r2SCAN+rVV10 predicts that BiZnBaF (#129) has a magnitude of e²qQ/h at the Zn site of 4.47 MHz, a Zn NQR frequency ν_NQR (highest line) of 1.34 MHz, an electric field gradient V_zz at Bi of -4.11 ×10²¹ V/m², a bismuth electric field gradient (EFG) asymmetry parameter of 0.00, a magnitude of e²qQ/h at the Bi site of 42.0 MHz and a Bi NQR frequency ν_NQR (highest line) of 7.00 MHz. r2SCAN+U+rVV10 predicts that Rb2CrCl4 (I4/mmm) has a magnitude of e²qQ/h at the Cr site of 15.1 MHz and a Cr NQR frequency ν_NQR (highest line) of 7.56 MHz. r2SCAN gives MgNiZn (I4mm) a magnitude of e²qQ/h at the Ni site of 0.930 MHz, a Ni NQR frequency ν_NQR (highest line) of 0.465 MHz, an electric field gradient V_zz at Zn of 2.00 ×10²¹ V/m², a zinc electric field gradient (EFG) asymmetry parameter of 0.00, a magnitude of e²qQ/h at the Zn site of 5.91 MHz and a Zn NQR frequency ν_NQR (highest line) of 1.77 MHz. r2SCAN predicts that AuZrHf2N (#123) has a magnitude of e²qQ/h at the Zr site of 57.0 MHz, a Zr NQR frequency ν_NQR (highest line) of 17.1 MHz, an electric field gradient V_zz at N of -0.20 ×10²¹ V/m², a nitrogen electric field gradient (EFG) asymmetry parameter of 0.00, a magnitude of e²qQ/h at the N site of 0.097 MHz and a N NQR frequency ν_NQR (highest line) of 0.072 MHz. r2SCAN predicts that Mg2SrGe (#129) has a magnitude of e²qQ/h at the Ge site of 33.7 MHz and a Ge NQR frequency ν_NQR (highest line) of 5.62 MHz. r2SCAN predicts that CuPtSc (#63) has a magnitude of e²qQ/h at the Cu site of 16.5 MHz and a Cu NQR frequency ν_NQR (highest line) of 8.28 MHz. r2SCAN predicts that In3ZnZr5 (#193) has a magnitude of e²qQ/h at the In site of 146 MHz and an In NQR frequency ν_NQR (highest line) of 24.2 MHz. r2SCAN+U gives CoSr2PoO6 (#14) a magnitude of e²qQ/h at the Co site of 82.8 MHz, a Co NQR frequency ν_NQR (highest line) of 17.7 MHz, an electric field gradient V_zz at Po of -2.03 ×10²¹ V/m² and a polonium electric field gradient (EFG) asymmetry parameter of 0.71. r2SCAN gives Ag6Zr2Sc (#166) a magnitude of e²qQ/h at the Zr site of 22.4 MHz, a Zr NQR frequency ν_NQR (highest line) of 6.73 MHz, an electric field gradient V_zz at Ag of 7.82 ×10²¹ V/m² and a silver electric field gradient (EFG) asymmetry parameter of 0.31. r2SCAN gives Hf2MnRh (P4/mmm) a magnitude of e²qQ/h at the Mn site of 22.4 MHz, a Mn NQR frequency ν_NQR (highest line) of 6.71 MHz, an electric field gradient V_zz at Rh of 7.85 ×10²¹ V/m² and a rhodium electric field gradient (EFG) asymmetry parameter of 0.00. r2SCAN+rVV10 gives InMgKCl4 (#11) a magnitude of e²qQ/h at the Mg site of 2.47 MHz, a Mg NQR frequency ν_NQR (highest line) of 0.678 MHz, an electric field gradient V_zz at In of -1.63 ×10²¹ V/m², an indium electric field gradient (EFG) asymmetry parameter of 0.64, a magnitude of e²qQ/h at the In site of 30.5 MHz and an In NQR frequency ν_NQR (highest line) of 4.91 MHz. r2SCAN predicts that Ag2NbHfGe4 (#99) has a magnitude of e²qQ/h at the Nb site of 16.5 MHz, a Nb NQR frequency ν_NQR (highest line) of 2.76 MHz, an electric field gradient V_zz at Ag of 3.63 ×10²¹ V/m² and a silver electric field gradient (EFG) asymmetry parameter of 0.00.